Computed values

With MACE-MPA-0 (machine-learned potential), we obtain for Ti₂W₃ in R3̄m (+3% biaxial strain in (0001), no Poisson relaxation) an E(ε) − E(0) of 38.56 meV/atom and a ⟨σ∥⟩ (tension positive) of 11.85 GPa.